rhombohedral Au8Bi3Ca [R3m] / DFT (r2SCAN) / plasma frequency 2.53 eV / rms Fermi velocity 4.70 ×10⁵ m/s / resistivity times mean free path 38.0 ×10⁻¹⁶ Ω m² / lowest plasma frequency 2.45 eV / highest plasma frequency 2.69 eV / resistivity times mean free path along best axis 37.3 ×10⁻¹⁶ Ω m²
monoclinic MgO4Sr [C2] / HSE06+BSE / binding energy of the lowest direct exciton 2.303 eV / energy of the lowest bright exciton 4.736 eV / onset of strong absorption (10 per μm) 4.624 eV / reflectance at 589 nm 9.057 % / refractive index at 589 nm 1.861
tetragonal AlGaPd6 [P4/mmm] / DFT (r2SCAN) / quadrupole coupling size (Al) 0.442 MHz / highest NQR line (Al) 0.133 MHz
tetragonal AgAuTi [P4/nmm] / DFT (r2SCAN) / nearest neighbours (Ti–Au) 2.73 Å / nearest neighbours (Ag–Ag) 2.80 Å
monoclinic As4Ba2Ga2Sr [C2/m] / hybrid DFT (HSE06) / theoretical band gap 0.43 eV
monoclinic CrMnTe4 [P2/m] / r2SCAN+rVV10 / largest spin moment within a sphere 3.58 μB
rhombohedral Ru4Sc3Th [R-3m] / DFT (r2SCAN) / volume 17.6 Å³/atom
tetragonal Ga2S4Te [I4/m], H at an interstitial site, in the growth that favours it most / r2SCAN+rVV10 with HSE06 band edges (remark: further charges may be stable) / formation energy with Fermi level in mid gap 1.50 eV
Y3Ru4Ga4 [Immm] / DFT (r2SCAN) / states at the Fermi level 0.57 per eV per atom
Ca3CuAl3Si2 [P-62m] / DFT (r2SCAN) / quadrupole coupling size (Cu) 8.99 MHz / highest NQR line (Cu) 4.50 MHz / field gradient Vzz (Al) -1.10 ×10²¹ V/m² / field gradient's asymmetry (Al) 0.11 / quadrupole coupling size (Al) 3.91 MHz / highest NQR line (Al) 1.17 MHz
C13H14FIN2 [P-1] / r2SCAN+rVV10 / nearest neighbours (C–H) 1.08 Å / nearest neighbours (C–N) 1.34 Å / nearest neighbours (C–F) 1.36 Å / nearest neighbours (C–C) 1.38 Å / nearest neighbours (C–I) 2.12 Å
monoclinic RhSm4Sn4 [C2/m], neutral vacancy on the Sn sublattice, Sn-rich / DFT (r2SCAN) / formation energy 2.44 eV
B2 CoFe, (110) surface plane / DFT (r2SCAN) / work function 4.92 eV
hexagonal Al4GaMo [P6322] / DFT (r2SCAN) / electrons per atom (filled shells, Mo 4d) 5.7 / band centre from the Fermi level (filled shells, Mo 4d) -2.14 eV / electrons per atom (filled shells, Ga 4s) 1.0 / band centre from the Fermi level (filled shells, Ga 4s) -6.82 eV / electrons per atom (filled shells, Ga 4p) 2.2 / band centre from the Fermi level (filled shells, Ga 4p) -4.12 eV
magnetite (Fe3O4) [Fd-3m] / HSEsol / spin moment of Fe 3.96 μB; vs observed: ordered moment = 3.7 μB (powder, for Fe, 298 K, B (octahedral) site, room temperature uncertain)
tetragonal Ga2MnNb [P4/mmm] / DFT (r2SCAN) (remark: metallic, and in good metals electrons carry most of the heat) / bulk over shear modulus 1.81 / longitudinal sound speed 5.43 km/s / transverse sound speed 3.06 km/s / mean sound speed 3.40 km/s / Debye temperature 408 K / minimum lattice thermal conductivity 1.0 W/(m K)
rhombohedral MgO6Ti2Zn [R3] / r2SCAN+rVV10 / shear modulus 83 GPa / Young's modulus 217 GPa
hexagonal PdScSn [P-62m] / DFT (r2SCAN) / shear modulus 52.7 GPa / Young's modulus 137 GPa / Poisson ratio 0.30 / density 7.69 g/cm³ / hydrostatic bulk modulus 112 GPa / universal anisotropy index 0.41
monoclinic F2FeNaO6P2 [P21/c] / r2SCAN+U / formation energy -2.49 eV/atom
monoclinic BrCl4GaSn [C2/m] / r2SCAN+rVV10 / energy above hull 32 meV/atom / cohesive energy 3.10 eV/atom / density 2.99 g/cm³ / formation energy with spin-orbit coupling -1.205 eV/atom
PbGe2Si5 [Pmm2] / DFT (r2SCAN) / volume 22.8 Å³/atom
KLaSiO4 [Pnma] / DFT (r2SCAN) / electrons per atom (filled shells, Si 3p) 0.9 / band centre from the valence band top (filled shells, Si 3p) -3.51 eV / electrons per atom (filled shells, O 2p) 5.0 / band centre from the valence band top (filled shells, O 2p) -1.92 eV
tetragonal InN4Y3 [I4/mmm] / an optimally tuned hybrid (PBE-based) / tuned share of exact exchange at short range 14.7 % / spread of the Wannier function that it's tuned on 1.91 Å²
Sm2MnTiO6 [P21/c] / Boltzmann equation in r2SCAN+U (remark: without scattering by spins) / ratio of the best direction's lattice thermal conductivity to the worst's at 300 K by the Boltzmann equation in r2SCAN+U 1.12 / lattice thermal conductivity in its worst direction at 300 K by the Boltzmann equation in r2SCAN+U 3.63 W/(m K) / mean lattice thermal conductivity in r2SCAN+U at 300 K 3.80 W/(m K)